Computed values

When PaTcO5 (C2/c) is calculated with r²SCAN, the mean atomic volume is 14 Å³/atom.
We ran HISS on Ca3GeS4 (Pmm2) and found that its calculated smallest valence-to-conduction band gap at the same k-point is 1.804 eV.
We ran r2SCAN + spin-orbit coupling on mobile holes (h⁺) in indium monosulfide (I4/mmm) (remark: The undoped crystal's own electrons and holes change the coefficient by 10 μV/K or more up to 10¹⁹ per cm³ at 600 K and up to 10²⁰ at 900 K, and the second set's often at heavier doping and lower temperature too. Those values, of which some even have their sign reversed, hang on the gap, and on giving electrons and holes the same relaxation time. r2SCAN usually makes a gap too narrow. HSE06 gives these bands a gap of 0.63 eV) and found that its Seebeck coefficient at 900 K and a carrier concentration of 1e+18 cm⁻³ is -1 uV/K, its Seebeck coefficient at 900 K and a carrier concentration of 1e+19 cm⁻³ is 89 uV/K, its Seebeck coefficient at 900 K and a carrier concentration of 1e+20 cm⁻³ is 225 uV/K and its Seebeck coefficient at 900 K and a carrier concentration of 1e+21 cm⁻³ is 110 uV/K.
We ran r²SCAN on K2NpF6 (Immm) and found that its shortest Np–F distance is 2.20 Å and its shortest K–F distance is 2.66 Å.